Computed values

PBEsol predicts that Bi₂Hf₃ (No. 166) has a unit-cell volume (hexagonal axes, Z = 6) of 729.0 Å³.
r2SCAN gives Ba3Al2GeSi (Imm2) a unit cell volume (Z = 2) of 446.1 Å³ and a volume per atom of 31.87 Å³.
HSE06 predicts that NaS₂Yb (No. 166) has a unit cell volume (hexagonal axes) of 264.4 Å³ and a number of formula units Z of 3.
r2SCAN predicts that MoPd₃ (No. 194) has a unit cell volume (8 atoms) of 118.9 Å³.
PET-MAD-S 1.6+D3(BJ) (machine-learned potential) gives CdIn2GeN4 (I-42m) a unit-cell volume (16 atoms) of 227.2 Å³.
PBEsol gives AlAs₂B₃N₂ (No. 35) a volume of the unit cell (Z = 2) of 169.8 Å³.
HSE06 predicts that Au₂BiNi₃ (No. 187) has a unit cell volume of 100.0 Å³ and a number of atoms in the cell of 6.
r2SCAN+D4 predicts that HgISSc (No. 59) has a conventional cell volume of 249.3 Å³ and a number of formula units Z of 2.
MACE-MPA-0 (machine-learned potential) predicts that Al₂STe₂ (No. 109) has a unit-cell volume of 689.9 Å³ and a number of formula units Z of 4.
r2SCAN+rVV10 gives Pd₂S (No. 141) a cell volume V of 198.0 Å³ and a number of formula units Z of 4.
r2SCAN gives Na₅S₈SbW (No. 82) a unit cell volume (60 atoms) of 1514 Å³ and a volume per atom of 25.24 Å³.
GFN1-xTB (tight binding) gives Al₃In₂P₅ (No. 44) a unit cell volume of 465.5 Å³, a number of formula units Z of 2 and a volume per atom of 23.28 Å³.
r2SCAN gives CdPbSe₄Sn₂ (No. 139) a unit cell volume of 428.4 Å³ and a number of atoms in the cell of 16.
MACE-MPA-0 (machine-learned potential) predicts that OsV₂ (No. 164) has a conventional cell volume (3 atoms) of 41.21 Å³.
EAM (force field) gives AlCu₄Ti₃ (No. 229) a conventional cell volume (16 atoms) of 234.4 Å³ and a volume per atom of 14.65 Å³.
r2SCAN predicts that Na2HfF6 (Fddd) has a conventional cell volume (72 atoms) of 977.0 Å³.